Simulation summary

With r²SCAN+rVV10, we obtain for BaO (space group P63/mmc) a powder SHG coefficient of 0.00 pm/V and a d_max for E(2ω) ∥ E(ω) of 0.00 pm/V.
Calculations on orthorhombic NpBi₂CaO₈ (space group Cmmm, no. 65) with r2SCAN meta-GGA yield an electronic density of states N(EF) with SO coupling of 0.14 per eV per atom.
With r2SCAN meta-GGA, we obtain for orthorhombic caesium zinc phosphate (space group Pnma, no. 62) an absolute value of the nuclear quadrupole coupling constant of zinc of 5.88 MHz, a highest-frequency Zn NQR line of 1.75 MHz, a zz component of the P electric-field-gradient tensor in its principal axis system of 0.40 ×10²¹ V/m² and a quadrupole asymmetry parameter for phosphorus of 0.29.
Calculations on tetragonal LiAuPtTi (space group I4̄m2, no. 119) with WC yield an average DOS within approximately ±0.2 eV of the Fermi level of 0.698 states/eV per atom and an avg. Fermi velocity vF of 4.825 10⁵ m/s.
Calculations on trigonal ScLa₂P₃ (space group P3̄m1, no. 164) with r2SCAN meta-GGA yield a bulk resistivity times mean free path along the axis where the product is largest of 202 ×10⁻¹⁶ Ω m².
Calculations on orthorhombic BaTe₂O₆ (space group Cmcm, no. 63) (T/K = 300) with r2SCAN meta-GGA yield an a-axis lattice thermal conductivity of a single 100 nm grain of 2.4 W/m·K, a phonon thermal conductivity in the b direction inside one 100 nm grain of 0.55 W/m·K and a single-grain lattice thermal conductivity κl (c axis, 100 nm grain) of 2.0 W/m·K.
Calculations on rhombohedral Zn₃Mg₂Se₄Te (space group R3m, no. 160) (uniaxial [11̄00] strain of -2.4%) with HSE06 hybrid DFT yield a computed band gap Eg of 1.40 eV.
Calculations on orthorhombic CuLaBaTe₃ (space group Pnma, no. 62) with r²SCAN+rVV10 yield a phonon cutoff frequency of 177 cm-1, an ωLO,max at Γ of 177 cm-1, a phonon band centre of 96 cm-1, a Debye temperature from the mean phonon frequency of 184 K, a width of the widest forbidden frequency range between phonon bands of 0 cm-1 and a zero-point energy of 17.8 meV/atom.
With r2SCAN meta-GGA, we obtain for orthorhombic La₂B₃C₂ (space group Cmmm, no. 65) a volumetric mass density of 5.61 g/cm³, a formation energy ΔEcp relative to the most competing phases of 46 meV/atom and a total density of states (TDOS) at EF of 0.35 per eV per atom.
Calculations on orthorhombic AgBaSi₂ (space group Cmcm, no. 63) with r2SCAN meta-GGA yield a ΔHf of -0.32 eV per atom.
With r2SCAN meta-GGA, we obtain for cubic Zn₂MgSc (space group Fm3̄m, no. 225) a critical temperature Tc (Coulomb pseudopotential μ* = 0.10) of 0.00 K and a critical temperature Tc (Coulomb pseudopotential μ* = 0.16) of 0.00 K.
Calculations on hexagonal Al₉NiCa (space group P6₃/mmc, no. 194) with r2SCAN meta-GGA yield an ε1 at 633 nm of -14 and an imaginary part of the dielectric constant at a wavelength of 633 nm of 39.